Computed values

## Pt5RhY6 [#71]
r2SCAN results
imaginary part of the dielectric constant due to interband transitions at 0.5 eV: 18
imaginary part of the dielectric constant due to interband transitions at 0.75 eV: 7.7
imaginary part of the dielectric constant due to interband transitions at 1 eV: 6.3
imaginary part of the dielectric constant due to interband transitions at 1.25 eV: 11
imaginary part of the dielectric constant due to interband transitions at 1.5 eV: 13
imaginary part of the dielectric constant due to interband transitions at 2 eV: 9.0

## BaRu2Sn2B [P4/mmm]
r2SCAN results
imaginary part of the dielectric constant due to interband transitions at 0.5 eV: 9.5
imaginary part of the dielectric constant due to interband transitions at 0.75 eV: 21
imaginary part of the dielectric constant due to interband transitions at 1 eV: 22
imaginary part of the dielectric constant due to interband transitions at 1.25 eV: 16
imaginary part of the dielectric constant due to interband transitions at 1.5 eV: 19
imaginary part of the dielectric constant due to interband transitions at 2 eV: 15

## AlZn3Sr [#107]
r2SCAN results
imaginary part of the dielectric constant due to interband transitions at 3 eV: 9.0
imaginary part of the dielectric constant due to interband transitions at 5 eV: 4.0

## Cu3Ni2Sr [#191]
r2SCAN results
imaginary part of the dielectric constant due to interband transitions at 0.5 eV: 37
imaginary part of the dielectric constant due to interband transitions at 0.75 eV: 46
imaginary part of the dielectric constant due to interband transitions at 1 eV: 41
imaginary part of the dielectric constant due to interband transitions at 1.25 eV: 24
imaginary part of the dielectric constant due to interband transitions at 1.5 eV: 18
imaginary part of the dielectric constant due to interband transitions at 2 eV: 13

## Zr4RuIr3 [I4/mmm]
r2SCAN results
imaginary part of the dielectric constant due to interband transitions at 3 eV: 15
imaginary part of the dielectric constant due to interband transitions at 5 eV: 12

## Au2Pd2Fe [#139]
r2SCAN results
imaginary part of the dielectric constant due to interband transitions at 0.5 eV: 101
imaginary part of the dielectric constant due to interband transitions at 0.75 eV: 49
imaginary part of the dielectric constant due to interband transitions at 1 eV: 42
imaginary part of the dielectric constant due to interband transitions at 1.25 eV: 38
imaginary part of the dielectric constant due to interband transitions at 1.5 eV: 28
imaginary part of the dielectric constant due to interband transitions at 2 eV: 16

## Ti6TaRh5 [Immm]
r2SCAN results
imaginary part of the dielectric constant due to interband transitions at 0.5 eV: 65
imaginary part of the dielectric constant due to interband transitions at 0.75 eV: 54
imaginary part of the dielectric constant due to interband transitions at 1 eV: 51
imaginary part of the dielectric constant due to interband transitions at 1.25 eV: 49
imaginary part of the dielectric constant due to interband transitions at 1.5 eV: 46
imaginary part of the dielectric constant due to interband transitions at 2 eV: 29

## Ti6IrN4 [Cmcm]
r2SCAN results
imaginary part of the dielectric constant due to interband transitions at 3 eV: 11
imaginary part of the dielectric constant due to interband transitions at 5 eV: 8.7

## W2Ta3 [#139]
r2SCAN results
imaginary part of the dielectric constant due to interband transitions at 3 eV: 18
imaginary part of the dielectric constant due to interband transitions at 5 eV: 19

## Sn2IrNi [#58]
r2SCAN results
imaginary part of the dielectric constant due to interband transitions at 3 eV: 9.3
imaginary part of the dielectric constant due to interband transitions at 5 eV: 11

## CsPaPt2Sb2 [P-3m1]
r2SCAN+rVV10 results
imaginary part of the dielectric constant due to interband transitions at 0.5 eV: 3.4
imaginary part of the dielectric constant due to interband transitions at 0.75 eV: 7.5
imaginary part of the dielectric constant due to interband transitions at 1 eV: 17
imaginary part of the dielectric constant due to interband transitions at 1.25 eV: 19
imaginary part of the dielectric constant due to interband transitions at 1.5 eV: 12
imaginary part of the dielectric constant due to interband transitions at 2 eV: 12

## Zn2IrRh9 [#123]
r2SCAN results
imaginary part of the dielectric constant due to interband transitions at 0.5 eV: 198
imaginary part of the dielectric constant due to interband transitions at 0.75 eV: 118
imaginary part of the dielectric constant due to interband transitions at 1 eV: 82
imaginary part of the dielectric constant due to interband transitions at 1.25 eV: 71
imaginary part of the dielectric constant due to interband transitions at 1.5 eV: 51
imaginary part of the dielectric constant due to interband transitions at 2 eV: 29

## GaAg6 [#148]
r2SCAN results
imaginary part of the dielectric constant due to interband transitions at 0.5 eV: 75
imaginary part of the dielectric constant due to interband transitions at 0.75 eV: 72
imaginary part of the dielectric constant due to interband transitions at 1 eV: 34
imaginary part of the dielectric constant due to interband transitions at 1.25 eV: 17
imaginary part of the dielectric constant due to interband transitions at 1.5 eV: 9.9
imaginary part of the dielectric constant due to interband transitions at 2 eV: 4.8

## In14ZnMg [#123]
r2SCAN results
imaginary part of the dielectric constant due to interband transitions at 3 eV: 3.8
imaginary part of the dielectric constant due to interband transitions at 5 eV: 0.82

## InSe [#59]
r2SCAN+rVV10 results
imaginary part of the dielectric constant due to interband transitions at 0.5 eV: 0.04
imaginary part of the dielectric constant due to interband transitions at 0.75 eV: 0.19
imaginary part of the dielectric constant due to interband transitions at 1 eV: 0.23
imaginary part of the dielectric constant due to interband transitions at 1.25 eV: 0.61
imaginary part of the dielectric constant due to interband transitions at 1.5 eV: 2.9
imaginary part of the dielectric constant due to interband transitions at 2 eV: 5.7

## ZrPtAuZn [F-43m]
r2SCAN results
imaginary part of the dielectric constant due to interband transitions at 3 eV: 9.9
imaginary part of the dielectric constant due to interband transitions at 5 eV: 9.9